Computed values

| Compound | Symmetry | Case | Functional | HSE06 ratio of the top to the bottom of the first phonon gap (1 if gapless) | Zero-point vibrational energy calculated with HSE06 [meV/atom] | S_vib (298 K, HSE06) [J/(mol K)] | HSE06 harmonic constant-volume heat capacity CV at 298 K [J/(mol K)] | Np phonon band center from HSE06 [cm-1] | Np mean force constant ⟨F⟩ from HSE06 [N/m] |
|---|---|---|---|---|---|---|---|---|---|
| NpLi5O6 | #151 | element: Np | harmonic phonons in HSE06 (as a correction to r2SCAN's) | 1.00 | 64.6 | 223 | 234 | 187 | 977 |